DFT results

At the GGA-PBEsol level, orthorhombic ordered FeCoPd2As0.5P1.5 (#42) shows a cell volume (48 atoms) of 603.3 Å³.
At the r²SCANh level, rhombohedral CrCaF6 (#148) shows a cell volume (hexagonal axes, Z = 3) of 343.0 Å³.
At the PET-OMat-S (machine-learned potential) level, cubic Ru3Ge (#221) shows a cell volume of 56.74 Å³, a number of atoms in the cell of 4 and a volume per atom of 14.18 Å³.
At the HSE level, tetragonal USbTe (#129) shows a cell volume of 175.2 Å³ and a number of atoms in the cell of 6.
At the PET-MAD-S 1.6 (machine-learned potential) level, tetragonal RbClF (#139) shows a cell volume of 295.8 Å³ and a number of formula units Z of 4.
According to HSE, CdAl4Sb4S (R3m) has a cell volume (hexagonal axes, Z = 3) of 858.7 Å³.
At the GGA-PBEsol level, orthorhombic Co3FeB2 (#42) shows a cell volume (24 atoms) of 203.3 Å³.
According to rVV10, PbSe (Cmcm) has a cell volume (Z = 4) of 238.9 Å³.